Simulation summary

K2BaMoWO8 (space group R3m) by TPSS (remark: doubtful) -> electron effective mass 4.76 m_0
cubic Cs4(O2)6Br (space group No. 204) by DFT (r2SCAN) -> electron effective mass 3.80 m_0
monoclinic Al(OH)2At·2H2O (space group No. 15) by r2SCAN+rVV10 -> electron effective mass 0.35 m_0
zinc-blende BeS (space group F-43m), +2% biaxial strain in the (001) plane, other dimensions held by LDA (VWN) -> electron effective mass 0.37 m_0
B4N3P (space group Pm) by DFT (r2SCAN) -> electron effective mass 0.43 m_0
trigonal InGa3Al2N6 (space group No. 157) by r2SCAN+rVV10 -> electron effective mass 0.22 m_0
tetragonal Rb2CaYbSb2 (space group No. 115) by r2SCAN+rVV10 -> electron effective mass 0.68 m_0
Mg2CdZn2S5 (space group I-4m2) by DFT (r2SCAN) -> electron effective mass 0.24 m_0
tetragonal BiNiSbO6 (space group No. 102) by r2SCAN+U -> electron effective mass 0.25 m_0
rhombohedral AgMg2PuO6 (space group No. 146) by DFT (r2SCAN) -> electron effective mass 4.30 m_0
monoclinic Rb2U3Se8 (space group No. 12) by r2SCAN+rVV10 -> electron effective mass 0.77 m_0
monoclinic PbSnSSe (space group No. 8) by DFT (r2SCAN) -> electron effective mass 0.26 m_0